Sn2TeS3 in R-3m; PET-OMAD-S (machine-learned potential); unit-cell volume (hexagonal axes): 904.4 Å³; number of atoms in the cell: 36
Ca4N2HBr in R-3m; SevenNet-l3i5 (machine-learned potential); unit cell volume (hexagonal axes): 445.1 Å³; number of atoms in the cell: 24; volume per atom: 18.54 Å³